First-principles data

According to HISS, MnBSn [P21/m] has a unit cell volume of 76.48 Å³, a number of formula units Z of 2 and a volume per atom of 12.75 Å³. At the LDA level, C40 VSi2 [P6422] shows a unit cell volume (9 atoms) of 109.6 Å³. At the PBEsol level, Ag8Ga [I4/mmm] shows a unit cell volume of 297.6 Å³ and a number of atoms in the cell of 18. At the AM05 level, Hg2SSe [P-4m2] shows a conventional cell volume of 110.0 Å³ and a number of formula units Z of 1.